- Bi2CdO2Se2 (space group P42/nmc): r2SCAN+rVV10 net magnetic moment μ 0.0 μB/atom
- Mn₄PdAu (space group No. 123): r2SCAN net magnetic moment μ 0.0 μB/atom
- RhAsTe (space group Pbca): r2SCAN+rVV10 net magnetic moment μ 0.0 μB/atom
- K2PdAs2 (space group Cmcm): r2SCAN+rVV10 net magnetic moment μ 0.0 μB/atom